Computed values

We ran r2SCAN + spin-orbit coupling on C4H12N6O4S2 (C2/c) and found that its spin-orbit-induced spin splitting in the valence band is 0.00 meV, its spin-splitting parameter α of the valence band is 0.00 eV Å, its magnitude of the conduction-band spin splitting is 0.00 meV and its linear spin-splitting coefficient of the conduction band is 0.00 eV Å. When starkeyite (MgSO4·4H2O) is calculated with r2SCAN+rVV10, the m_e*[010] is 0.51 m0, the m_e* (14° from [001]) is 0.52 m0 and the effective mass of electrons at an angle of 14° to the normal of the (100) plane is 0.53 m0.